When Y2NiPtSi4 (Amm2) is calculated with r2SCAN (remark: metallic, and in good metals electrons carry most of the heat), the bulk-to-shear modulus ratio is 2.15, the longitudinal speed of sound is 5.70 km/s, the S-wave velocity V<sub>S</sub> is 3.05 km/s, the Debye sound velocity v<sub>D</sub> is 3.41 km/s, the T<sub>D</sub> is 394 K and the glass limit of κ<sub>lat</sub> is 0.99 W m-1 K-1.
We ran r2SCAN on Ca<sub>2</sub>O<sub>6</sub>RhTi (P2<sub>1</sub>/c, No. 14) and found that its bulk-to-shear modulus ratio is 2.19, its longitudinal speed of sound is 7.97 km/s, its S-wave velocity V<sub>S</sub> is 4.25 km/s, its Debye sound velocity v<sub>D</sub> is 4.74 km/s, its T<sub>D</sub> is 632 K and its glass limit of κ<sub>lat</sub> is 1.8 W m-1 K-1.
When As<sub>6</sub>Hf<sub>2</sub>Sr<sub>3</sub>Zr (C2/m, No. 12) is calculated with r2SCAN (remark: metallic, and in good metals electrons carry most of the heat), the bulk-to-shear modulus ratio is 1.49, the longitudinal speed of sound is 4.64 km/s, the S-wave velocity V<sub>S</sub> is 2.76 km/s, the Debye sound velocity v<sub>D</sub> is 3.06 km/s, the T<sub>D</sub> is 313 K and the glass limit of κ<sub>lat</sub> is 0.67 W m-1 K-1.
When LaPtSc (P4/nmm, No. 129) is calculated with r2SCAN (remark: metallic, and in good metals electrons carry most of the heat), the bulk-to-shear modulus ratio is 6.07, the longitudinal speed of sound is 3.39 km/s, the S-wave velocity V<sub>S</sub> is 1.25 km/s, the Debye sound velocity v<sub>D</sub> is 1.41 km/s, the T<sub>D</sub> is 144 K and the glass limit of κ<sub>lat</sub> is 0.38 W m-1 K-1.
When Al<sub>3</sub>Co<sub>2</sub>Fe<sub>3</sub> (R3m, No. 160) is calculated with r2SCAN (remark: metallic, and in good metals electrons carry most of the heat), the bulk-to-shear modulus ratio is 1.94, the longitudinal speed of sound is 6.48 km/s, the S-wave velocity V<sub>S</sub> is 3.58 km/s, the Debye sound velocity v<sub>D</sub> is 3.99 km/s, the T<sub>D</sub> is 526 K and the glass limit of κ<sub>lat</sub> is 1.5 W m-1 K-1.
When P<sub>2</sub>S<sub>8</sub>Sr<sub>3</sub> (R-3c, No. 167) is calculated with r2SCAN+rVV10, the bulk-to-shear modulus ratio is 3.10, the longitudinal speed of sound is 3.98 km/s, the S-wave velocity V<sub>S</sub> is 1.89 km/s, the Debye sound velocity v<sub>D</sub> is 2.12 km/s, the T<sub>D</sub> is 214 K and the glass limit of κ<sub>lat</sub> is 0.49 W m-1 K-1.
We ran r2SCAN on Ga<sub>4</sub>IrNiY<sub>2</sub> (Amm2, No. 38) (remark: metallic, and in good metals electrons carry most of the heat) and found that its bulk-to-shear modulus ratio is 2.15, its longitudinal speed of sound is 4.55 km/s, its S-wave velocity V<sub>S</sub> is 2.44 km/s, its Debye sound velocity v<sub>D</sub> is 2.72 km/s, its T<sub>D</sub> is 311 K and its glass limit of κ<sub>lat</sub> is 0.77 W m-1 K-1.
We ran r2SCAN on V4Ga3 (I4/mmm) (remark: metallic, and in good metals electrons carry most of the heat) and found that its bulk-to-shear modulus ratio is 1.62, its longitudinal speed of sound is 5.52 km/s, its S-wave velocity V<sub>S</sub> is 3.21 km/s, its Debye sound velocity v<sub>D</sub> is 3.57 km/s, its T<sub>D</sub> is 436 K and its glass limit of κ<sub>lat</sub> is 1.1 W m-1 K-1.